Calculated properties

1. Fe9NbSc2 in R-3m: DFT (r2SCAN) distance to the convex hull 103 meV per atom, cohesive energy per atom 4.71 eV atom⁻¹, N(EF) 0.52 per eV per atom, unrenormalized Sommerfeld coefficient γ0 14.6 mJ/(mol K²), crystal density 6.85 g/cm3
2. Au9BiSr2 in R-3m: DFT (r2SCAN) distance to the convex hull 93 meV per atom, cohesive energy per atom 3.44 eV atom⁻¹, N(EF) 0.22 per eV per atom, unrenormalized Sommerfeld coefficient γ0 6.2 mJ/(mol K²), crystal density 13.77 g/cm3, DFT+SOC formation energy -0.384 eV atom⁻¹
3. Mo4Nb2V5 in P-1: DFT (r2SCAN) distance to the convex hull 72 meV per atom, cohesive energy per atom 5.39 eV atom⁻¹, N(EF) 0.98 per eV per atom, unrenormalized Sommerfeld coefficient γ0 25.4 mJ/(mol K²), crystal density 8.32 g/cm3
4. Mo3S4Te4W in P-6m2: r²SCAN+rVV10 isochoric heat capacity CV at T = 50 K 64 J/(mol K), isochoric heat capacity CV at T = 100 K 152 J/(mol K), isochoric heat capacity CV at T = 200 K 240 J/(mol K), isochoric heat capacity CV at T = 298 K 270 J/(mol K), isochoric heat capacity CV at T = 600 K 292 J/(mol K), isochoric heat capacity CV at T = 1000 K 296 J/(mol K)
5. TiInSeS in R3m: PBEsol+DMFT electronic heat capacity coefficient 7.124 mJ/(mol K²)
6. AlAu3La in P6_3/mmc: DFT (r2SCAN) distance to the convex hull 62 meV per atom, cohesive energy per atom 4.28 eV atom⁻¹, N(EF) 0.74 per eV per atom, unrenormalized Sommerfeld coefficient γ0 8.70 mJ/(mol K²), crystal density 11.73 g/cm3, DFT+SOC formation energy -0.739 eV atom⁻¹
7. LaAu11Al in C2/m: DFT (r2SCAN) distance to the convex hull 15 meV per atom, cohesive energy per atom 3.80 eV atom⁻¹, N(EF) 0.28 per eV per atom, unrenormalized Sommerfeld coefficient γ0 8.7 mJ/(mol K²), crystal density 15.68 g/cm3, DFT+SOC formation energy -0.334 eV atom⁻¹
8. Al2CoPt in P2_1, uniaxially strained by +1.5% along [100], zero transverse strain: PBEsol+DMFT electronic heat capacity coefficient 12.644 mJ/(mol K²)
9. Co9Ge4B2 in I-42m: r²SCAN, quasi-harmonic to first order, at constant pressure, with the electrons' part, if any CP (r²SCAN, T = 300 K) 342 J/(mol K)
10. AuCoIn2Sb2 in R-3m: PBEsol+DMFT electronic heat capacity coefficient 7.962 mJ/(mol K²)
11. CsN7P4 in Pnma: DFT (r2SCAN) isochoric heat capacity CV at T = 50 K 22 J/(mol K), isochoric heat capacity CV at T = 100 K 56 J/(mol K), isochoric heat capacity CV at T = 200 K 122 J/(mol K), isochoric heat capacity CV at T = 298 K 172 J/(mol K), isochoric heat capacity CV at T = 600 K 247 J/(mol K), isochoric heat capacity CV at T = 1000 K 277 J/(mol K)
12. EuGeKS4 in P2_1: r²SCAN+rVV10 distance to the convex hull 18 meV per atom, cohesive energy per atom 4.13 eV atom⁻¹, N(EF) 0.34 per eV per atom, unrenormalized Sommerfeld coefficient γ0 5.53 mJ/(mol K²), crystal density 3.64 g/cm3 [observed: EuGeKS4 (monoclinic): density 3.671 g/cm³ (167 K, calculated from X-ray cell)]
13. YAu2Si2 in I4/mmm: PET-OMAD-S (machine-learned potential) lowest zone-center optical phonon frequency (negative if imaginary) 55.30 cm^-1, average linear CTE at 300 K 14.48 ppm/°C, Grüneisen parameter at 300 K 2.467, CP(T = 300 K) 119.10 J/(mol K), S(298.15 K) 185.15 J/(mol K)
14. Na3PaS6Sc2 in C2/m: DFT (r2SCAN) distance to the convex hull 35 meV per atom, cohesive energy per atom 4.84 eV atom⁻¹, N(EF) 0.43 per eV per atom, unrenormalized Sommerfeld coefficient γ0 12.0 mJ/(mol K²), crystal density 3.80 g/cm3, DFT+SOC formation energy -1.895 eV atom⁻¹
15. Ca2Ni2Re in C2/m: PBEsol+DMFT electronic heat capacity coefficient 13.445 mJ/(mol K²)
16. CuAu-ordered copper indium telluride (CuInTe2) in P-4m2: DFT-PBEsol lowest zone-center optical phonon frequency (negative if imaginary) 45.78 cm^-1, average linear CTE at 300 K 7.943 ppm/°C, Grüneisen parameter at 300 K 0.904, CP(T = 300 K) 97.36 J/(mol K), S(298.15 K) 173.28 J/(mol K) [observed: CuInTe2 (I-42d): linear thermal expansion coefficient 7.1 10⁻⁶/K, standard entropy 180.8 J/(mol K) (298 K, integrated from measured Cp, low-temperature calorimetry)]